Simulation summary

(31-2) Pt$_{3}$Co$_{8}$ surface in C2/m | r²SCAN | surface energy: 1.9 J/m2
(100) BeLiP surface in P4/nmm, top layer a half-occupied layer of BeLiP, then BeLiP | r²SCAN | surface energy: 0.8 J/m2
(110) antiperovskite NiMn$_{3}$N surface in Pm-3m, top layer a half-occupied layer of Mn, then MnNiN | r²SCAN | surface energy: 1.7 J/m2
YAP (AlYO$_{3}$), (121) face | r²SCAN | surface energy: 1.7 J/m2
(211) OsSi$_{2}$ surface in Cmce | r²SCAN | surface energy: 2.1 J/m2
As2Se3 in C2/m, (100) surface, ending in Se over As | r²SCAN+rVV10 | surface energy: 0.2 J/m2
HfTe in P-6m2, (11-20) surface, 5.5 Å film | r²SCAN | surface energy: 0.9 J/m2
(010) MoTaHf$_{2}$Si$_{2}$ surface in Pmc2$_{1}$, 16.5 Å film | r²SCAN | surface energy: 2.7 J/m2